DFT results

1. rhombohedral Ag2GeTeO6 (R3, rhombohedral): r2SCAN+D3(BJ)-ATM hole mass (harmonic mean over directions) 1.660 m_e